At the r²SCAN+U level, rhombohedral TiFeSbO$_{6}$ [R3, rhombohedral] shows a unit cell volume (hexagonal axes) of 311.6 Å³ and a number of formula units Z of 3.
At the r²SCAN+D3(BJ) level, trigonal TaPI [P3m1, trigonal] shows a volume of the conventional unit cell (Z = 4) of 280.7 Å³.